| compound | space group | method | remark | result |
|---|---|---|---|---|
| CsLaTe2 | R3m | PBEsol | - | unit cell volume (hexagonal axes, Z = 3) 501.0 Å³ |
| AuIn | P4/nmm | PET-OMAD-S (machine-learned potential) | - | cell volume V 81.85 Å³; number of atoms in the cell 4 |
| tetragonal Be4BN | I4_1/amd, #141 | r2SCAN | - | cell volume V (Z = 4) 171.1 Å³ |
| cubic CoSe2 | Pa-3 | HSE06+D3 | D3 may have made this false | cell volume V 207.4 Å³; number of atoms in the cell 12; volume per atom 17.28 Å³ |
| monoclinic Li4Co3Ti3Sb2O16 | Cm, #8 | r2SCAN+U+rVV10 | - | cell volume V (Z = 2) 585.8 Å³ |
| δ′-NbN | - | PBE | - | cell volume V (Z = 2) 42.85 Å³ |
| LiYCu2P2 | P-3m1 | r2SCAN | - | cell volume V (6 atoms) 89.82 Å³; volume per atom 14.97 Å³ |
| trigonal ZrWMo4N6 | P3m1, #156 | PBEsol | - | volume of the unit cell 121.9 Å³; number of atoms in the cell 12 |
| Hf3BTe3 | P21/m | r2SCAN | - | volume of the conventional unit cell (14 atoms) 328.9 Å³ |
| rhombohedral TiZn | R-3m, #166 | PW91 | - | volume of the unit cell (hexagonal axes) 95.55 Å³; number of formula units Z 3; volume per atom 15.93 Å³ |
| tetragonal CsSnI3 | - | PBEsol | - | unit cell volume (Z = 2) 454.9 Å³ |
| tetragonal K2NaPuF8 | I4/mmm, #139 | r2SCAN | - | unit cell volume 371.8 Å³; number of atoms in the cell 24; volume per atom 15.49 Å³ |
| tetragonal TaVO5 | I4mm, #107 | PBE | - | unit cell volume (14 atoms) 239.9 Å³; volume per atom 17.13 Å³ |
| triclinic Sr2MgWO6 | P-1, #2 | r2SCAN | - | cell volume 123.6 Å³; number of formula units Z 1 |
| orthorhombic WMo | Cmme, #67 | r2SCAN | - | unit cell volume 126.7 Å³; number of formula units Z 4 |
| tetragonal SnHg3S4 | P4/mmm, #123 | LDA | - | conventional cell volume 163.8 Å³; number of atoms in the cell 8 |
| KSnTa2O6 | Fm-3m | MACE-MPA-0 (machine-learned potential) | - | volume of the conventional unit cell (Z = 4) 529.4 Å³; volume per atom 13.23 Å³ |
| Ta4AlC3 | P63/mmc | r2SCAN+rVV10 | - | unit cell volume 203.2 Å³; number of atoms in the cell 16; volume per atom 12.70 Å³ |
| cubic PtSe2 | Pa-3, #205 | r2SCAN+rVV10 | - | conventional cell volume 235.0 Å³; number of atoms in the cell 12 |
| rhombohedral Zn2SnSiO6 | R3, #146 | r2SCAN+rVV10 | - | unit-cell volume (hexagonal axes) 301.0 Å³; number of formula units Z 3 |
| rhombohedral LaCoAl4Ge2 | R-3m, #166 | HSE12 | - | volume of the unit cell (hexagonal axes, Z = 3) 461.7 Å³ |
| orthorhombic Cs4H3Br | Pmmm, #47 | PBEsol | - | conventional cell volume 290.3 Å³; number of atoms in the cell 8; volume per atom 36.29 Å³ |
| tetragonal RbKAl2Sn2 | P4mm, #99 | r2SCAN | - | cell volume (6 atoms) 188.2 Å³ |
| hexagonal VMoSi | P-62m, #189 | PET-OMat-S (machine-learned potential) | - | cell volume (Z = 3) 124.8 Å³ |